First-principles data

At the DFT-r2SCAN level, tetragonal Ti₂RuCu [P4/mmm] shows a unit cell volume of 172.8 Å³ and a number of formula units Z of 3.
According to DFT-r2SCAN, Rb2BaPt2(CN)8 [P4/mmm] has a unit cell volume (21 atoms) of 426.1 Å³.
At the DFT-r2SCAN level, tetragonal Fe₂BrF₅ [P4/mmm] shows a unit cell volume of 131.4 Å³, a number of atoms in the cell of 8 and a volume per atom of 16.42 Å³.
According to PET-OMat-S (machine-learned potential), TaRu4Al3 [P4/mmm] has a unit cell volume (Z = 1) of 113.4 Å³.
At the DFT-r2SCAN level, GaP [R-3m] shows a unit cell volume (hexagonal axes, Z = 6) of 247.7 Å³.
At the DFT-r2SCAN level, tetragonal RuW₂V₃ [P4/mmm] shows a unit cell volume (Z = 1) of 84.54 Å³.
According to BEEF-vdW, orthorhombic AlIn₃As₃Sb [Pmm2] has a unit cell volume of 240.0 Å³ and a number of atoms in the cell of 8.
According to r²SCAN+SOC, Ca6Mg2CuAg3 [I4mm] has a unit cell volume (Z = 2) of 639.0 Å³ and a volume per atom of 26.63 Å³.
At the DFT-PBEsol level, monoclinic In₂PbO₄ [C2/m] shows a unit cell volume of 223.8 Å³ and a number of atoms in the cell of 14.
According to DFT-r2SCAN, orthorhombic Ni₄ZrTh₃ [Pmm2] has a unit cell volume of 161.0 Å³, a number of atoms in the cell of 8 and a volume per atom of 20.12 Å³.
At the DFT-r2SCAN level, rhombohedral Mn₃SiC [R3̄m] shows a unit cell volume (hexagonal axes, Z = 3) of 181.8 Å³.
According to DFT-PBEsol, cubic Cu₃Cr [Fm3̄m] (remark: not the ground state) has a unit cell volume (16 atoms) of 192.5 Å³.
At the DFT-r2SCAN level, Ni2Si3 [P-3m1] shows a unit cell volume of 62.10 Å³ and a number of formula units Z of 1.
At the optB86b-vdW level, tetragonal PtRhHfSi [I4̄m2] shows a unit cell volume (8 atoms) of 123.3 Å³.
According to DFT-PBEsol, InAl3Ga2N6 [Cm] has a unit cell volume of 276.6 Å³ and a number of atoms in the cell of 24.
At the r²SCAN+rVV10 level, PbS2 [P-3m1] shows a unit cell volume of 72.84 Å³ and a number of formula units Z of 1.
At the DFT-r2SCAN level, cubic In₆Cd₄O₁₂Te [I4̄3m] shows a unit cell volume of 925.8 Å³ and a number of formula units Z of 2.
According to DFT-r2SCAN, SnF4 [I41md] has a unit cell volume (20 atoms) of 267.4 Å³.
At the DFT-r2SCAN level, tetragonal ZnNiFe₆C [I4̄m2] shows a unit cell volume of 202.9 Å³, a number of formula units Z of 2 and a volume per atom of 11.27 Å³.
At the GFN1-xTB (tight binding) level, GeSi4 [Cm] shows a unit cell volume (20 atoms) of 448.8 Å³.
At the DFT-r2SCAN level, cubic InSn₃O [Pm3̄m] shows a unit cell volume (Z = 1) of 115.0 Å³.
According to DFT-r2SCAN, tetragonal Zn₄SnSeTe₄ [I4/mmm] has a unit cell volume (20 atoms) of 483.2 Å³.
At the PET-OMAD-S (machine-learned potential) level, rhombohedral AlInAsSb [R3m] shows a unit cell volume (hexagonal axes, 12 atoms) of 273.0 Å³ and a volume per atom of 22.75 Å³.
According to DFT-HSE06, tetragonal AlLaCaO₄ [I4mm] has a unit cell volume (14 atoms) of 168.1 Å³.
At the DFT-r2SCAN level, rhombohedral NbTaLi₂O₆ [R3] shows a unit cell volume (hexagonal axes) of 316.2 Å³ and a number of atoms in the cell of 30.
According to MACE-MPA-0 (machine-learned potential), LaRhPdBiAs [P4/nmm] has a unit cell volume (10 atoms) of 220.1 Å³ and a volume per atom of 22.01 Å³.
According to WC, cubic RuNb₃ [Pm3̄n] has a unit cell volume of 133.1 Å³, a number of atoms in the cell of 8 and a volume per atom of 16.64 Å³.
At the MACE-MPA-0 (machine-learned potential) level, thortveitite-type manganese(II) pyroarsenate (remark: not the ground state) shows a unit cell volume (22 atoms) of 293.7 Å³.
At the DFT-r2SCAN level, hexagonal Pd₅Pt [P6̄2m] shows a unit cell volume of 90.55 Å³, a number of formula units Z of 1 and a volume per atom of 15.09 Å³.
According to MACE-MPA-0 (machine-learned potential), Fe2IrPd [P4/mmm] (remark: not the ground state) has a unit cell volume (Z = 1) of 55.08 Å³ and a volume per atom of 13.77 Å³.
At the DFT-r2SCAN level, monoclinic Y₃NdS₆ [P2₁/m] shows a unit cell volume (Z = 2) of 475.8 Å³.
At the DFT (LDA) level, RuBi2 [Pnnm] shows a unit cell volume (6 atoms) of 138.7 Å³.